Computed values

Q: What does r²SCAN give for SrCaAl4O8 in Imm2?
A: The square root of the a-axis mean-square displacement of Sr at 298 K is 0.096 Å, the r.m.s. amplitude of vibration of strontium parallel to the b axis at 298 K is 0.104 Å, the rms thermal displacement of Sr atoms parallel to c at 298 K is 0.110 Å, the square root of the a-axis mean-square displacement of Ca at 298 K is 0.086 Å, the r.m.s. amplitude of vibration of calcium parallel to the b axis at 298 K is 0.081 Å and the rms thermal displacement of Ca atoms parallel to c at 298 K is 0.082 Å.